First-principles data

Q: What does DFT-PBEsol give for SrPd2SiP (No. 107)?
A: The elastic constant C33 is 188.7 GPa, the elastic constant C44 is 65.90 GPa, the Poisson's ratio (Hill average) is 0.302, the longitudinal speed of sound in a polycrystal is 5.202 km/s, the transverse speed of sound in a polycrystal is 2.771 km/s and the elastic Debye temperature is 355.0 K.

Task: estimate the DFT-PBEsol result for MgScTi2N (No. 123).
Answer: elastic constant C33 247.5 GPa, elastic constant C44 87.11 GPa, Drude plasma energy (mean over directions) 3.455 eV, Drude plasma energy (in the basal plane) 3.365 eV, Drude plasma energy (along c) 3.628 eV and resistivity times mean free path, ρλ (mean over directions) 14.41 10⁻¹⁶ Ω m²